Calculated properties

NbIrP in No. 62 / r2SCAN / formation energy per atom: -0.84 eV atom⁻¹
NbAu2(10-10)/cubic LaAlO3(110) junction / r2SCAN+rVV10 / shortest interatomic distance across the interface: 1.99 Å / interfacial dipole shift: 1.06 eV
RbTlCoO3 in No. 2 / r2SCAN+U / separation of the two highest valence bands in the VBM spin channel: 0.01 eV
amorphous Ta0.56Ti0.29Ba0.15O2.13 / r2SCAN (remark: a learned potential made the glass) / static relative permittivity ε_r: 19.320
K5PPo in P4/mmm / r2SCAN+rVV10 shifted to the HSE06 gap / n(E ⊥ c) at 589 nm: 2.54 / refractive index n in the crystallographic c direction at λ = 589 nm: 2.72
Be4Se3O in No. 215, under uniaxial strain of +2% in the [110] direction, other dimensions fixed / LDA / minimum optical phonon frequency ω_min at the Γ point (imaginary modes negative): 145.5 cm^-1 / average high-frequency dielectric constant: 6.131 / directionally averaged long-wavelength refractive index: 2.476
Na3LiBi2O6 in C2/m / r2SCAN / separation of the two highest valence bands in the VBM spin channel: 0.03 eV
Au2P2S6 in C2/m / r2SCAN+rVV10 / E_exf: 15.9 meV Å⁻² / layer exfoliation energy (ΔE_exf): 52 meV per atom / IE (monolayer): 5.63 eV / monolayer electron affinity: 5.51 eV
NaNpTaO6 in No. 163 / r2SCAN / saturation magnetisation μ_0M_s: 0.091 T
ordered Hf0.5Zr0.5Zn in No. 123 / PBEsol / minimum optical phonon frequency ω_min at the Γ point (imaginary modes negative): 115.1 cm^-1
Li2Ta2SeS3 in No. 156, uniaxially strained by +0.75% along [1-100] / r2SCAN / mean transverse normal strain: -0.163 %
Mg2Rh3In2 in R-3m / r2SCAN / average atomic basin volume of magnesium from Bader analysis: 6.6 Å3 / average atomic basin volume of rhodium from Bader analysis: 24.4 Å3 / average atomic basin volume of indium from Bader analysis: 18.3 Å3
Na2MgBr4 in Cmmm / r2SCAN+rVV10 / electric field gradient V_zz at Na: -0.25 ×10²¹ V/m² / asymmetry parameter of the electric field gradient at Na: 0.34 / size of the Na NMR quadrupolar coupling C_Q: 0.640 MHz / highest nuclear quadrupole resonance frequency of sodium: 0.326 MHz / electric field gradient V_zz at Mg: 0.27 ×10²¹ V/m² / asymmetry parameter of the electric field gradient at Mg: 0.69
BaGaF5 in No. 19, point defect Y_{Ba} / r2SCAN with HSE06 band edges / zero-phonon line energy E_ZPL for capture of a hole by the defect with charge -1: 6.47 eV / lattice reorganization energy λ (h⁺ capture, initial q = -1): 2.25 eV / mean energy of the phonons coupled to hole capture by a centre of charge -1: 40 meV / lower limit on the Huang–Rhys factor for hole capture by a center of charge -1: 56.5 / ΔE_b (classical, nonradiative hole capture, q = -1): 1.98 eV / emission peak energy for radiative hole capture in charge state -1: 4.22 eV
Ni3B(010)/MgAl2Se4(0001) junction / r2SCAN+rVV10 / shortest interatomic distance across the interface: 2.27 Å / interfacial dipole shift: 0.62 eV
La2Pd2In3 in C2/m / r2SCAN / worst-axis ρ_0λ: 21.4 ×10⁻¹⁶ Ω m²